Simulation summary

formula; symmetry; measured; functional; remark; result
CaMn2SbO4; C2/c; -; HSE06; -; maximum absolute site-projected moment within Mn spheres 4.14 μB
Ni6SnSe2; I4mm; -; HSE06; -; maximum absolute site-projected moment within Ni spheres 0.95 μB
Sr3LaMn4O12; Im-3m; -; HSE06; -; maximum absolute site-projected moment within Mn spheres 2.84 μB
BaMnO3; P-6m2; BaMnO3 (hexagonal, P63/mmc): ordered moment = 3 μB (for Mn, 1.8 K); HSE06; -; maximum absolute site-projected moment within Mn spheres 2.62 μB
KTl3Co2Cl8; P-3m1; -; HSE06; -; maximum absolute site-projected moment within Co spheres 2.58 μB
K3ErOs2O9; P-3m1; -; HSE06; 4f moments left out; maximum absolute site-projected moment within Os spheres 0.65 μB
C16H14CuO6; P21/c; -; HSE06; -; maximum absolute site-projected moment within Cu spheres 0.78 μB
Rb3Tl3CoBr8; R-3m; -; HSE06; -; maximum absolute site-projected moment within Co spheres 2.72 μB